With Boltzmann equation in PET-MAD, on a structure that the potential relaxed and DFT didn't, we obtain for Sr3Cu2Sn2Se8 (space group Fdd2) (temperature: 300) a phonon ⟨Γ/ω⟩ at room temperature (MLIP, BTE) of 8.67 %.